Computed values

| compound | space group | system | theory | remark | result |
|---|---|---|---|---|---|
| Rb4PbO4 | P-1 | - | G0W0 from r2SCAN (with r2SCAN's spin-orbit coupling added) | - | theoretical least direct gap by G0W0 with spin-orbit coupling 4.01 eV; theoretical excess of the least direct gap over the band gap by G0W0 with spin-orbit coupling 0.04 eV |
| Mg2SnVO6 | P1 | at 300 K | r2SCAN+U | - | median free path (heat carriers) 67 nm; median speed (heat carriers) 4.2 km/s; median lifetime (heat carriers) 13 ps |
| K2SrPbBr6 | P21/c, monoclinic | - | r2SCAN+rVV10 | - | energy above hull 29 meV/atom; cohesive energy 3.40 eV/atom; density 4.02 g/cm³; formation energy with spin-orbit coupling -1.793 eV/atom |
| TiMo(PO4)3 | R3c | - | r2SCAN+U | - | electrons per atom (filled shells, Ti 3d) 1.9; band centre from the valence band top (filled shells, Ti 3d) -4.90 eV; electrons per atom (filled shells, Mo 4d) 3.5; band centre from the valence band top (filled shells, Mo 4d) -5.12 eV; electrons per atom (filled shells, P 3p) 1.0; band centre from the valence band top (filled shells, P 3p) -6.20 eV |
| Nb3Ta5 | P4/mmm | - | DFT-PBEsol | - | density of states within about 0.2 eV of the Fermi level 1.352 states/eV per atom |
| ordered Sr0.5Ca0.5CuSi | P-3m1, trigonal | - | DFT-r2SCAN | - | wavelength (dip in reflectance) 740 nm; reflectance (dip in reflectance) 60 % |
| Ag2MgSiSe4 | I-42m, tetragonal | at 300 K | r2SCAN+rVV10 | - | lattice thermal conductivity (a) 0.76 W/(m K); lattice thermal conductivity (b) 0.76 W/(m K); lattice thermal conductivity (c) 0.47 W/(m K) |
| CaNiSn2 | Cmcm, orthorhombic | - | DFT-r2SCAN | - | interband ε2 (0.5 eV) 31; interband ε2 (0.75 eV) 27; interband ε2 (1 eV) 20; interband ε2 (1.25 eV) 19; interband ε2 (1.5 eV) 18; interband ε2 (2 eV) 18 |
| strontium zinc oxide (SrZnO2) | Pnma, orthorhombic | oxygen-site vacancy, site 4c at 0.05 0.25 0.74 | r2SCAN with HSE06 band edges | further charges may be stable | emission width at 300 K (hole capture at charge +1) 0.62 eV |
| BiAuO2 | C2/c, monoclinic | - | DFT-HSE06 | - | theoretical band gap 1.38 eV |
| TiTa2VC3 | R3m | - | optB88-vdW | doubtful: it includes the strain energy of another functional's geometry | formation energy -0.70 eV per atom |
| C10H21ClCuN3Si | P-1, triclinic | - | r2SCAN+rVV10 | - | energy above hull 157 meV/atom; cohesive energy 4.28 eV/atom; density 1.59 g/cm³ |
| Sn3PoS8 | R-3m, rhombohedral | - | r2SCAN+rVV10 | - | mean electron effective mass 0.46 electron masses |
| Sr2Pd2ZnAl | Ibam, orthorhombic | - | DFT-r2SCAN | - | unscreened plasma energy of free electrons 4.16 eV; least unscreened plasma energy over polarisations 2.08 eV; lowest plasmon 10.94 eV; plasmonic quality −ε1/ε2 at 633 nm 0.79; sunlight absorbed by an opaque piece 32 %; daylight through a 10 nm film 39 % |
| C12H8AuN5O3 | C2 | +1.5% biaxial strain in the (001) plane | rVV10 | - | volume 11.5 Å³ per atom |
| TlScSe2 | P63/mmc | temperature: 300, bands: hse06, carriers: electrons, doping: 19 | AMSET without the carriers' screening of phonons (r2SCAN's bands fitted to HSE06's, with spin-orbit coupling) | - | Seebeck coefficient with 10¹⁹ electrons per cm³ at 300 K by AMSET -276 μV/K; peak power factor with electrons at 300 K by AMSET 3.6 μW/(cm K²); peak power factor with electrons at 300 K by AMSET along the best axis 5.8 μW/(cm K²); ratio of the best axis's peak power factor with electrons at 300 K by AMSET to the worst axis's at that doping 8.9; peak figure of merit with electrons at 300 K for an assumed lattice 0.09 |
| Ag8Au2Zn3 | P-1 | - | DFT-r2SCAN | - | nearest neighbours (Ag–Zn) 2.73 Å; nearest neighbours (Ag–Au) 2.77 Å |
| Pa2N3Cl | C2/m, monoclinic | at 300 K | r2SCAN+rVV10 | - | median speed (heat carriers along the worst direction) 1.4 km/s; median lifetime (heat carriers along the worst direction) 67 ps |
| GaTe0.75S0.25 | P63/mmc, hexagonal | random-alloy phase | r2SCAN+rVV10 | - | mean nearest neighbour distances (Ga–Te) 2.65 Å; mean nearest neighbour distances (Ga–S) 2.37 Å |
| Sc3RuCoGa4 | P-6, hexagonal | -0.8% biaxial strain in the (0001) plane | DFT-r2SCAN | - | lattice constant a 7.170 Å; lattice constant c 3.280 Å; density 6.524 g/cm³; mean distance to the nearest neighbour 2.605 Å; shortest distance from Sc to its first shell of neighbours 2.631 Å; longest distance from Sc to its first shell of neighbours 3.280 Å |
| Mg5InRhSn11O30 | Cm | (010) surface | DFT-r2SCAN | - | surface energy 1.01 J/m² |
| Sr5Bi3O12 | P-1, triclinic | - | DFT-r2SCAN | - | shear modulus 54.1 GPa; Young's modulus 140 GPa; Poisson ratio 0.29; density 6.75 g/cm³; hydrostatic bulk modulus 111 GPa; universal anisotropy index 0.21 |
| cubic MgAg(100)/SiC(110) (F-43m) | - | - | r2SCAN+rVV10 | - | shortest distance across 2.14 Å; interface dipole -1.71 eV |
| Ni5Al | Cmmm, orthorhombic | -4.5% uniaxial strain along [001] | DFT-PBEsol | - | lowest optical phonon at the zone centre (negative if imaginary) 168.0 cm⁻¹ |
| LiWBr6 | C2/m, monoclinic | - | r2SCAN+U+rVV10 | - | energy above hull 23 meV/atom; density 4.93 g/cm³ |
| Ba2CaBi2 | P-3m1, trigonal | - | r2SCAN+rVV10 | - | energy above hull 112 meV/atom; cohesive energy 3.39 eV/atom; density 5.73 g/cm³; formation energy with spin-orbit coupling -1.030 eV/atom |
| ordered Ba0.5Sr0.5O | R-3m, rhombohedral | - | r2SCAN, of the electrons alone, at long wavelengths | - | refractive index 1.934; birefringence 0.002 |
| CaZn2Sb2 | P-3m1, trigonal | cobalt substitutional on zinc, in the growth that favours it most | r2SCAN+rVV10 with HSE06 band edges | further charges may be stable | formation energy with Fermi level in mid gap 0.63 eV |
| Ta5Hg | P4/mmm, tetragonal | on the lattice of Zr5Hg | DFT-r2SCAN | - | lowest optical phonon at the zone centre (negative if imaginary) -31.58 cm⁻¹ |
| Sr2AuZnN | P21/m | - | DFT-r2SCAN | - | states at Fermi level with spin-orbit coupling 0.36 per eV per atom |
| Ca4Pt | I41/amd | - | DFT-r2SCAN | - | unscreened plasma energy of free electrons 2.83 eV; lowest plasmon 9.15 eV; plasmonic quality −ε1/ε2 at 633 nm 1.7; sunlight absorbed by an opaque piece 32 %; daylight through a 10 nm film 59 %; width of hyperbolic range 0.00 eV |
| Pt2CuAu | R-3m, rhombohedral | - | DFT-r2SCAN | - | bulk modulus 211 GPa |